| Compound | Space group | Case | Method | Relative coherence contribution to the lattice thermal conductivity at 300 K (BTE, HSE06, mass of one element modified) [%] | Four-phonon scattering fraction for heat-carrying phonons at 300 K (BTE, HSE06, one element's mass changed) [%] | Λ_50% of κ_L accumulation (300 K, BTE, HSE06, one element's mass changed) [nm] | a-axis phonon thermal conductivity κ_ph at T = 300 K from HSE06 Boltzmann transport with one element's mass artificially changed [W/(m K)] | HSE06 phonon thermal conductivity in the b direction at 300 K from Boltzmann transport theory with one element's mass artificially altered [W/(m K)] | Lattice thermal conductivity along the c axis at 300 K (BTE, HSE06) with the atomic mass of one element altered [W/(m K)] |
|---|---|---|---|---|---|---|---|---|---|
| Ti2O(PO4)2 | C2/m | temperature: 300, mass of: Ti, mass: 178.5 | Boltzmann equation in the hybrid HSE06, with Ti's mass set to 178.5 | 8.38 | 13.2 | 29.1 | 3.32 | 7.62 | 2.78 |